{"formula": "Al(111)/ZrB₁₂(110) interface", "xc": "r2SCAN+rVV10", "work of interfacial separation [J/m^2]": 2.56, "shortest distance across the interface [Å]": 2.20, "Φ(film) − Φ(substrate) [eV]": -0.0993}
{"formula": "triclinic Cu₃AuF₈", "sg": "P1̄, triclinic", "xc": "r2SCAN shifted to the HSE06 gap", "n(0)": 1.73, "electronic dielectric constant": 3.00, "refractive index at 589 nm": 1.82, "birefringence Δn at long wavelengths": 0.240, "birefringence value (Δn) at λ = 589 nm": 0.321, "V-number": 8.0}
{"formula": "monoclinic MgTiSiO₅", "sg": "Cc, monoclinic", "xc": "HSE06", "computed band-gap energy [eV]": 4.73}
{"formula": "orthorhombic gold(II) sulfate", "sg": "Pbca, orthorhombic", "case": "Nb_S center", "xc": "the study of a defect in HSE06 (with r2SCAN+rVV10's lattice and size correction)", "E_C − E_D (HSE06) [eV]": 1.97, "defect acceptor charge transition level (CTL) relative to E_V from the HSE06 hybrid functional [eV]": 1.82, "depth of the deepest CTL from the closest band edge (HSE06 hybrid functional) [eV]": 1.43}
{"formula": "indium antimonide-IV", "sg": "Cmcm, orthorhombic", "xc": "PBEsol+SOC", "ħω_p,a [eV]": 6.8, "plasma energy ħω_p in the b direction [eV]": 6.0, "plasma frequency ω_p along c [eV]": 4.4}
{"formula": "CaIr2In7", "sg": "I4/mmm", "xc": "r2SCAN", "compression modulus [GPa]": 77}
{"formula": "tetragonal Ba₂YCu₃O₆", "xc": "PBEsol+U", "remark": "without LO-TO splitting", "highest optical phonon frequency at Γ [cm⁻¹]": 617}
{"formula": "Sc3VO4Br4", "sg": "Fmm2", "case": "at 1.5 GPa", "xc": "CHGNet 0.3.0+D3(BJ) (machine-learned potential)", "lowest zone-center optical phonon frequency (negative if imaginary) [cm⁻¹]": 23.40}
{"formula": "AlO(OH)", "sg": "Cmc21", "xc": "r2SCAN+rVV10", "size of the H NMR quadrupolar coupling C_Q [MHz]": 0.204, "highest H NQR frequency [MHz]": 0.154}
{"formula": "orthorhombic CsBaI₃", "sg": "Cmcm, orthorhombic", "xc": "GW (G0W0 from r2SCAN)", "computed band-gap energy [eV]": 6.02}
{"formula": "orthorhombic Ac₃GeS₂(103)", "sg": "Immm, orthorhombic", "xc": "r2SCAN", "workfunction [eV]": 2.41}
{"formula": "monoclinic Zn₂Pb₂SeS₃", "sg": "Pm, monoclinic", "xc": "PBEsol", "lowest zone-center optical phonon frequency (negative if imaginary) [cm⁻¹]": 42.16, "average ε_∞": 8.966, "long-wavelength refractive index n_∞ averaged over polarisation directions": 2.994}
{"formula": "V2W15In2", "sg": "P4/mmm", "xc": "r2SCAN", "theoretical density [g/cm3]": 16.18, "formation energy with respect to competing phases [meV/atom]": 57, "atomization energy per atom [eV/atom]": 7.02, "DOS(E_F) [per eV per atom]": 0.36}
{"formula": "cubic Er₃Ni₆Si₂", "sg": "Im3̄m, cubic", "xc": "r2SCAN", "electron population outside the atomic regions per formula unit": 0.17}
{"formula": "Li8N2Te", "sg": "I41md", "case": "V on Li's site, site 8b at 0 0.15 0.18", "xc": "r2SCAN with HSE06 band edges", "transition level ε(0/+) measured from the VBM [eV]": 2.75, "transition level ε(0/+) measured down from the CBM [eV]": 0.64, "transition level ε(−/0) measured from the VBM [eV]": 3.23, "transition level ε(−/0) measured down from the CBM [eV]": 0.16}
{"formula": "Rb2KSn2Cl7", "sg": "C2/m", "xc": "r2SCAN+rVV10 shifted to the HSE06 gap", "n(0)": 1.83, "electronic dielectric constant": 3.35, "refractive index at 589 nm": 1.91, "birefringence Δn at long wavelengths": 0.075, "birefringence value (Δn) at λ = 589 nm": 0.095, "V-number": 13}
{"formula": "orthorhombic Rh₂PtCuAl₄", "sg": "C222, orthorhombic", "xc": "HSE06", "Debye temperature from elastic wave velocities [K]": 447.9}
{"formula": "rhombohedral ScHf₃Te₈", "sg": "R3̄m, rhombohedral", "xc": "r2SCAN+rVV10", "layer thickness d (between outermost atomic centres) [Å]": 3.54, "bulk interlayer spacing [Å]": 6.91, "distance of closest approach between atoms of different layers [Å]": 4.10}
{"formula": "α-Ga₂O₃(0001)/LaCo₅ interface", "xc": "r2SCAN with HSE06 band edges", "remark": "this method failed its lab check", "electron injection barrier [eV]": 0.78, "hole injection barrier [eV]": 3.84}
{"formula": "orthorhombic Ca₂AgIn₃", "sg": "Pmm2, orthorhombic", "xc": "r2SCAN", "CIELAB lightness L*": 81, "CIE 1976 a* coordinate": 4, "CIELAB b*": 5, "C* value in CIELAB color space": 6}
{"formula": "SrMgAg5", "sg": "I-4m2", "case": "-0.5% biaxial strain in the (001) plane", "xc": "r2SCAN-L", "DOS within ~0.2 eV of E_F [states/eV per atom]": 0.385}
{"formula": "Ti6In2P", "sg": "P-62m", "xc": "PET-OMat-S (machine-learned potential)", "formation energy per atom [eV/atom]": -0.45}
{"formula": "BaHf2N3", "sg": "Immm", "xc": "r2SCAN", "density of electronic states at ε_F [per eV per atom]": 0.26}
{"formula": "hexagonal ScTaN₂", "sg": "P6₃/mmc, hexagonal", "xc": "r2SCAN", "computed band-gap energy [eV]": 0.00}
{"formula": "tetragonal FePd₂Zn", "sg": "P4/mmm, tetragonal", "xc": "r2SCAN", "magnetization M [μB/atom]": 0.89}
{"formula": "Hf2GeP", "sg": "P63/mmc", "xc": "r2SCAN", "density of electronic states at ε_F [per eV per atom]": 0.54}
{"formula": "tetragonal LaMg₂GaO₅", "sg": "I4/mcm, tetragonal", "xc": "r2SCAN", "average volume per atom [Å³/atom]": 11.6}
{"formula": "orthorhombic CeAuOS", "sg": "Cmme, orthorhombic", "xc": "PBEsol", "DOS within ~0.2 eV of E_F [states/eV per atom]": 1.734, "spin polarization near the Fermi level [%]": 77.55, "maximum local spin moment [μB]": 0.728}
{"formula": "PbZrO₃(011)/Pb₂O₃(102̄) interface", "xc": "r2SCAN+rVV10", "work of interfacial separation [J/m^2]": 1.15, "shortest distance across the interface [Å]": 2.18, "interfacial dipole shift [eV]": 0.43}
{"formula": "rhombohedral MgBe₂Zn₂Te₅", "sg": "R3m, rhombohedral", "xc": "HSE06", "computed band-gap energy [eV]": 2.77}
{"formula": "TaCo6Ga", "sg": "Fm-3m", "case": "double counting: fixed, bands: pbesol, kelvin: 600", "xc": "PBEsol+DMFT at 600 K with a fixed double counting, paramagnetic", "charge gap of the paramagnetic DMFT solution [eV]": 0.0, "mass renormalisation factor within DMFT": 1.92, "DMFT-calculated electronic heat capacity coefficient per f.u. [mJ/(mol K²)]": 66.1, "maximum persistent local moment μ_loc (one Cartesian component, paramagnetic DMFT) [μB]": 0.50, "maximum DMFT instantaneous local moment √⟨m_z²⟩ [μB]": 1.50}
{"formula": "LiCa2PuO6", "sg": "P21/c", "xc": "r2SCAN+U", "energy above hull (E_hull) [meV/atom]": 9, "theoretical density [g/cm3]": 5.65}